| crystal | space group | case | theory | remark | result |
|---|---|---|---|---|---|
| CdSiN₂ | I4̄2d, no. 122 | absolute temperature 300 K | DFT-r2SCAN | - | lattice thermal conductivity (a) 26 W/(m K); lattice thermal conductivity (b) 26 W/(m K); lattice thermal conductivity (c) 23 W/(m K) |
| Sc₃AlO₆ | R3̄, no. 148 | absolute temperature 300 K | DFT-r2SCAN | - | lattice thermal conductivity within one 100 nm grain (a) 11 W/(m K); lattice thermal conductivity within one 100 nm grain (b) 11 W/(m K); lattice thermal conductivity within one 100 nm grain (c) 9.2 W/(m K) |
| MgHgSn₂P₄ | I4̄, no. 82 | substitutional carbon on the phosphorus site (C_{P}) | DD-RSH-CAM | - | transition level above valence band (0/-1) 0.03 eV; transition level below conduction band (0/-1) 1.35 eV |
| layered antiperovskite Na₄OI₂(001) on top of tetragonal Ba₂ZrO₄(001) | - | - | r2SCAN+rVV10 | - | work of separation 0.24 J/m²; shortest distance across 3.27 Å; interface dipole 0.21 eV |
| LiTa3O8 | P2 | - | DFT-r2SCAN | - | net magnetic moment 0.00 μB per atom |
| HgZnSeS | Cc | +2.4% uniaxial strain along [010], other dimensions held | DFT-HSE06 | without LO-TO splitting | highest zone-center phonon frequency 288 cm⁻¹ |
| Pd12Te | P-1 | - | DFT-r2SCAN | - | magnetisation 0.14 T; spin polarisation at Fermi level -49 % |
| C6H2N10O10 | P21/c | - | r2SCAN+rVV10 | - | electron density of states mass 12 m_e; effective density of conduction states at 300 K 1e+21 per cm³; distance to the next conduction band 0.00 eV; hole mass 27 m_e; hole density of states mass 18 m_e; effective density of valence states at 300 K 1.9e+21 per cm³ |
| HfTi₃N₄ (110) | Pm3̄m, no. 221 | outermost layer a half-occupied layer of Ti₂N₂, subsurface HfTiN₂ | DFT-r2SCAN | - | work function 2.91 eV |
| Ac₂CuO₄ | I4/mmm, no. 139 | - | r2SCAN+U | - | electrons per atom (filled shells, O 2p) 4.8; band centre from the valence band top (filled shells, O 2p) -2.27 eV |
| Pm-3m ScAl3(110) on F-43m LiAlGe(110) | - | - | r2SCAN+rVV10 | - | shortest distance across 2.50 Å; interface dipole -0.0998 eV |
| hexagonal MoSe₂(0001) on top of c-BN(110) | - | - | r2SCAN+rVV10 | - | work of separation 0.34 J/m²; shortest distance across 3.27 Å; interface dipole 0.01 eV |
| Sc₈Ni₂Ru | C2/m, no. 12 | - | DFT-r2SCAN | - | bulk modulus 83 GPa |
| InGeSe₃ | P3̄1m, no. 162 | - | r2SCAN+rVV10 | - | net magnetic moment 0.00 μB per atom |
| HfPt₂Zn (001) | Pmmn, no. 59 | - | the study of adsorption in HSE06+D4 (starting from r2SCAN's structures) | - | adsorption energy of CO by HSE06+D4 -1.20 eV |
| LaBePuN₃ | P1̄, no. 2 | - | DFT-r2SCAN | - | sizes of spin moments (with spin-orbit coupling, Pu) 3.40 μB; sizes of spin moments (with spin-orbit coupling, N) 0.07 μB; net spin moment (with spin-orbit coupling) 3.84 μB per formula unit |